{"formula": "Mg3Rh4As", "sg": "I4/mmm", "xc": "r2SCAN", "formation energy from the elements [eV per atom]": -0.59}
{"formula": "Ni2GeO4", "sg": "Fd-3m", "xc": "r2SCAN+U+rVV10", "formation energy from the elements [eV per atom]": -1.58}
{"formula": "Y2WO6", "sg": "P42/mnm", "xc": "r2SCAN", "formation energy from the elements [eV per atom]": -3.23, "observed": "Y2WO6 (P2/c): formation enthalpy = -2929 kJ/mol"}
{"formula": "Rb2LiNbTe4", "sg": "Fddd", "xc": "r2SCAN+rVV10", "formation energy from the elements [eV per atom]": -0.92}
{"formula": "Ba5Ru2O9I2", "sg": "P63mc", "xc": "r2SCAN+rVV10", "formation energy from the elements [eV per atom]": -2.29}
{"formula": "LiZnPSe4", "sg": "I-4", "xc": "r2SCAN+rVV10", "formation energy from the elements [eV per atom]": -0.60}
{"formula": "GdYAs2", "sg": "R-3m", "xc": "r2SCAN+rVV10", "formation energy from the elements [eV per atom]": -1.80}
{"formula": "Ta13W3", "sg": "Amm2", "xc": "r2SCAN+rVV10", "formation energy from the elements [eV per atom]": -0.03}
{"formula": "Zr3Au2Zn4", "sg": "C2/m", "xc": "r2SCAN", "formation energy from the elements [eV per atom]": -0.45}
{"formula": "C20H20N2NiO10", "sg": "P-1", "xc": "r2SCAN+rVV10", "formation energy from the elements [eV per atom]": -0.49}
{"formula": "Nb2Fe3Ir", "sg": "P63/mmc", "xc": "r2SCAN", "formation energy from the elements [eV per atom]": -0.21}
{"formula": "B1 PbTe", "xc": "SCAN", "formation energy from the elements [eV per atom]": -0.38, "observed": "formation enthalpy = -73.2 kJ/mol (B1, 298 K)"}
{"formula": "ThPt", "sg": "Cmcm", "xc": "PBEsol", "formation energy from the elements [eV per atom]": -1.15}
{"formula": "Ba2GeAs2", "sg": "P21/c", "xc": "mBEEF", "remark": "doubtful: it includes the strain energy of another functional's geometry", "formation energy from the elements [eV per atom]": -1.04}
{"formula": "C6H2Cl2INO2", "sg": "Pnma", "xc": "r2SCAN+rVV10", "formation energy from the elements [eV per atom]": -0.02}
{"formula": "Zr2Ti2Ag", "sg": "Cmme", "case": "(2,2) superlattice", "xc": "r2SCAN", "formation energy from the elements [eV per atom]": 0.01}